When CaCN₂ (R-3m) is calculated with HSE06, the theoretical band gap is 4.87 eV.
When CuGePSe (R3m) is calculated with linear response in r2SCAN, the electron-phonon coupling λ is 0.14.
When HfPdGe2 (P4/mmm) is calculated with rev-vdW-DF2, the lowest optical phonon at the zone centre (negative if imaginary) is 63.85 cm⁻¹.
We ran r2SCAN on Rh₃PdZn₄ (I4/mmm) and found that its states at the Fermi level is 0.36 per eV per atom.
When C38H24Co2N6O10 (P-1) is calculated with r2SCAN+rVV10, the elastic constant (C45) is 12.2 GPa, the elastic constant (C46) is 3.6 GPa and the elastic constant (C56) is 6.5 GPa.
We ran r2SCAN on LaY₃Au₂ (Pmc2₁) and found that its states at the Fermi level is 0.92 per eV per atom.
When CaNi₆Zn₆ (Immm) is calculated with r2SCAN, the absorption of a small sphere in water (400 to 700 nm) is 19 μm²/μm³ and the absorption of a small sphere in water (700 to 1350 nm) is 3.9 μm²/μm³.
When KSrTaSe₄ (P2₁/m) is calculated with r2SCAN+rVV10, the electrons per atom (filled shells, K 3p) is 6.0, the band centre from the valence band top (filled shells, K 3p) is -13.16 eV, the electrons per atom (filled shells, Ta 5d) is 3.7, the electrons per atom (filled shells, Se 4p) is 4.8 and the band centre from the valence band top (filled shells, Se 4p) is -1.73 eV.
We ran r2SCAN on K₃Al(PO₄)₂ (C2/m) and found that its mean Bader basin volume (K) is 17.6 Å³, its mean Bader basin volume (Al) is 3.2 Å³, its mean Bader basin volume (P) is 2.7 Å³ and its mean Bader basin volume (O) is 14.7 Å³.
We ran HSE06 on the (0 0 1) surface of PrHo₃S₆ (P2₁/m) (S-terminated, with HoS beneath, from the bulk band edges) (remark: 4f levels left out) and found that its surface electron affinity is 3.81 eV.
When ZnInAlSe₄ (I-4) is calculated with r2SCAN+rVV10, the energy above hull is 1 meV/atom, the cohesive energy is 3.55 eV/atom and the density is 4.93 g/cm³.
When Ba₅Se₄Br (Immm) is calculated with r2SCAN+rVV10, the electrons per atom (filled shells, Ba 5p) is 6.0, the band centre from the Fermi level (filled shells, Ba 5p) is -14.75 eV, the electrons per atom (filled shells, Se 4p) is 5.4, the band centre from the Fermi level (filled shells, Se 4p) is -3.64 eV, the electrons per atom (filled shells, Br 4p) is 5.8 and the band centre from the Fermi level (filled shells, Br 4p) is -6.37 eV.
We ran r2SCAN on Ba2ZnAsSb (P21/m) and found that its theoretical widest gap near the Fermi level is 0.634 eV and its theoretical gap between filled and empty levels is 0.634 eV.
When MgICl (C2/m) is calculated with r2SCAN+rVV10, the mean electron effective mass is 0.54 electron masses.
When titanite-type CaAlTaO₅ is calculated with HSE06, the theoretical least direct gap is 5.65 eV.
We ran r2SCAN on K₅Pr₄Si₄O₁₆F (I-4) (at T = 600 K) and found that its lattice thermal conductivity (a) is 1.2 W/(m K), its lattice thermal conductivity (b) is 1.2 W/(m K) and its lattice thermal conductivity (c) is 1.5 W/(m K).
We ran r2SCAN+rVV10 on K₃Sc₃NpTe₈ (R-3m) and found that its formation energy is -1.40 eV per atom.
When amorphous Ta57Al43 oxide is calculated with r2SCAN+rVV10 (remark: a learned potential made the glass), the density is 6.19 g/cm³.
When HNO₃ (P2₁/c) is calculated with HSE06, the theoretical least direct gap is 5.97 eV and the theoretical band gap with spin-orbit coupling is 5.95 eV.
When SrB₂S₄ (R-3) is calculated with TASK, the theoretical smallest direct gap is 4.000 eV.
When BaAu6Ge2 (P4/mmm) is calculated with r2SCAN, the electrons per atom (filled shells, Ge 4p) is 3.2 and the band centre from the Fermi level (filled shells, Ge 4p) is -3.48 eV.
When SrFeP₂O₇ (P2₁/c) (at T = 300 K) is calculated with r2SCAN+U, the frequency below which heat is carried in 100 nm grains (50%) is 61 cm-1 and the frequency below which heat is carried in 100 nm grains (90%) is 165 cm-1.
When GaAl₂As₃ (Cc) is calculated with r2SCAN + SOC, the undoped conductivity over relaxation time (best conducting, 900 K) is 0.00028 ×10¹⁸ per Ω m s, the undoped conductivity over relaxation time (second, 900 K) is 0.00026 ×10¹⁸ per Ω m s and the undoped conductivity over relaxation time (third, 900 K) is 0.00026 ×10¹⁸ per Ω m s.
We ran r2SCAN on Sr2Ag4Ga3Al (P-4m2) and found that its field gradient Vzz (Sr) is 1.30 ×10²¹ V/m², its field gradient's asymmetry (Sr) is 0.48, its quadrupole coupling size (Sr) is 9.60 MHz, its highest NQR line (Sr) is 1.57 MHz, its field gradient Vzz (Al) is -1.53 ×10²¹ V/m² and its field gradient's asymmetry (Al) is 0.00.